Computed values

RhIrFe6Ti8 (I4/mmm, tetragonal) was studied in DFT (r2SCAN) (remark: doubtful), where its unit-cell volume equals 434.9 Å³ and its number of formula units Z equals 2.
AuLaBa2O6 (Fm-3m, cubic) was studied in PET-MAD-S 1.6+D3(BJ) (machine-learned potential), where its unit-cell volume equals 633.7 Å³, its number of formula units Z equals 4 and its volume per atom equals 15.84 Å³.
Within DFT (r2SCAN), AlHg2CuTe4 (I-42m, tetragonal) is found to have a unit-cell volume of 499.1 Å³ and a number of atoms in the cell of 16.
Within DFT (PBEsol), Al2GaInO6 (Cm, monoclinic) is found to have a unit-cell volume of 215.1 Å³ and a number of atoms in the cell of 20.
CuAlCrO4 (C2/c) was studied in r2SCAN+U, where its unit-cell volume (28 atoms) equals 273.3 Å³.
NaKSb2O6 (R3, rhombohedral) was studied in DFT (r2SCAN), where its unit-cell volume (hexagonal axes, 30 atoms) equals 431.4 Å³ and its volume per atom equals 14.38 Å³.
Within DFT (r2SCAN), InLiS2 (R-3m, rhombohedral) is found to have a unit-cell volume (hexagonal axes) of 225.7 Å³ and a number of formula units Z of 3.
Within HSE12s, CuAgIrCo (Pmm2, orthorhombic) (remark: doubtful: it relaxed to a cell whose proportions differ from the given one's by over 8%) is found to have a unit-cell volume of 58.34 Å³, a number of formula units Z of 1 and a volume per atom of 14.58 Å³.